We ran r²SCAN on the Cu-Ni compound CuNi7 (space group No. 225) and found that its unit-cell volume (Z = 4) is 339.7 Å³.

We ran r2SCAN+rVV10 on the potassium iron oxide K3FeO4 (space group No. 121) and found that its unit-cell volume is 291.2 Å³, its number of atoms in the cell is 16 and its volume per atom is 18.20 Å³.

We ran r²SCAN on the palladium copper germanide Pd6Cu2Ge (space group No. 12) and found that its unit-cell volume (Z = 2) is 254.9 Å³.

We ran PBE on Cd2STe (space group No. 8) and found that its unit-cell volume is 204.8 Å³ and its number of formula units Z is 2.

We ran LDA on Zr2I5F (space group No. 38) and found that its unit-cell volume (Z = 2) is 552.1 Å³.

When the chromium vanadium selenide Cr2V3Se6 (space group No. 146) is calculated with r²SCAN, the unit-cell volume (hexagonal axes) is 629.3 Å³ and the number of formula units Z is 3.

When Y2Mo3O12 (space group Pba2) is calculated with r²SCAN, the unit-cell volume is 1132 Å³ and the number of atoms in the cell is 68.

We ran rVV10 on Hf2ZrS2Se4 (space group No. 12) and found that its unit-cell volume (Z = 2) is 448.6 Å³.

We ran r²SCAN on V2GeC (space group P63/mmc) and found that its unit-cell volume is 93.84 Å³ and its number of atoms in the cell is 8.

When the silver niobium iodide AgNbI6 (space group No. 163) is calculated with r2SCAN+rVV10, the unit-cell volume (16 atoms) is 560.8 Å³ and the volume per atom is 35.05 Å³.

When the strontium silver zirconium selenide Sr2Ag2ZrSe5 (space group No. 12) is calculated with HSE06, the unit-cell volume (Z = 2) is 508.7 Å³.

When BaSrSnTiO6 (space group No. 25) is calculated with SevenNet-l3i5 (machine-learned potential), the unit-cell volume is 136.3 Å³ and the number of atoms in the cell is 10.

We ran PBEsol on B2 YZn (space group No. 221) and found that its unit-cell volume is 43.61 Å³ and its number of atoms in the cell is 2.

When InGa3Sb4 (space group Amm2) is calculated with PBEsol, the unit-cell volume is 481.2 Å³ and the number of atoms in the cell is 16.

When La2Rh4ZnSn3 (space group P-4m2) is calculated with r²SCAN, the unit-cell volume is 211.2 Å³ and the number of formula units Z is 1.

When ScGe2SbTe5 (space group P3m1) is calculated with rev-vdW-DF2, the unit-cell volume (9 atoms) is 262.3 Å³ and the volume per atom is 29.14 Å³.